Simulation summary

[PET-OMat-S (machine-learned potential)] VPd5 (space group Cmmm): volume = 14.9 Å³/atom
[PBEsol+DMFT] Rh2CoGe (space group I4/mmm), cell parameters taken from Rh2CoSn: largest lasting moment of a d shell in the paramagnet = 1.847 μB, largest instantaneous moment of a d shell = 2.000 μB
[r2SCAN meta-GGA] RbK2CoH6 (space group Fm-3m): field gradient Vzz (Rb) = 0.00 ×10²¹ V/m², field gradient Vzz (K) = 0.00 ×10²¹ V/m², field gradient Vzz (Co) = 0.00 ×10²¹ V/m², field gradient Vzz (H) = 1.20 ×10²¹ V/m², field gradient's asymmetry (H) = 0.00, quadrupole coupling size (H) = 0.083 MHz
[r2SCAN meta-GGA] VIrP (space group Pnma): bulk over shear modulus = 1.96, longitudinal sound speed = 5.77 km/s, transverse sound speed = 3.18 km/s, mean sound speed = 3.54 km/s, Debye temperature = 443 K, minimum lattice thermal conductivity = 1.2 W/(m K)
[DFT (PBEsol)] Ti4NiAg (space group P4/mmm): bulk modulus = 138 GPa
[r2SCAN meta-GGA] La2Mg4RhPt (space group Amm2): unscreened plasma energy of free electrons = 3.26 eV, least unscreened plasma energy over polarisations = 2.35 eV, lowest plasmon = 11.37 eV, plasmonic quality −ε1/ε2 at 633 nm = 0.01, sunlight absorbed by an opaque piece = 41 %, daylight through a 10 nm film = 24 %
[r2SCAN+rVV10] Sr2InTeSe5 (space group Cmc21): formation energy = -1.21 eV/atom
[r2SCAN meta-GGA] WGa4 (space group Im-3m): permittivity at 633 nm (ε1) = 16, permittivity at 633 nm (ε2) = 11
[r2SCAN meta-GGA] Ca2LaYAl4Si4 (space group C2/m): bulk modulus = 69 GPa
[r2SCAN meta-GGA] Sr2Pt4InAl3 (space group P-4m2): states at the Fermi level per eV per atom of its element (Sr 4d) = 0.37, states at the Fermi level per eV per atom of its element (Pt 5d) = 0.27, states at the Fermi level per eV per atom of its element (In 5s) = 0.060, states at the Fermi level per eV per atom of its element (In 5p) = 0.57, states at the Fermi level per eV per atom of its element (Al 3p) = 0.42
[r2SCAN+U shifted to the HSE06 gap] Cs3Ag2UBr9 (space group P-3m1): theoretical onset above band gap = 0.07 eV, onset of direct absorption at 10 per μm = 1.96 eV, direct absorption at 589 nm = 8.9 per μm, efficiency of an ideal solar cell 0.5 μm thick by direct absorption = 20.2 %
[r2SCAN meta-GGA] SrY2Ni4Ga2 (space group C2/m): bulk modulus = 89 GPa